Task: estimate the HSE06+D3(BJ) result for WSeTe (space group C2/m).
Answer: unit cell volume 260.3 Å³ and number of atoms in the cell 12

Q: What does DFT-PBEsol give for ZrHfSi₂O₈ (space group C222, no. 21)?
A: The cell volume is 270.0 Å³ and the number of atoms in the cell is 24.

Q: What does DFT-r2SCAN give for La3Cu2 (space group P4/mbm)?
A: The volume of the unit cell (10 atoms) is 269.0 Å³.

Q: What does r2SCAN+D4 give for C6O2N4S2 (space group P-1)?
A: The unit cell volume (Z = 1) is 187.2 Å³.